r2SCAN run on LaCu2 (space group P6/mmm, hexagonal), XPS La 3d signal, reference: fcc lanthanum, in space group 225 finished: initial state part of the shift = -0.09 eV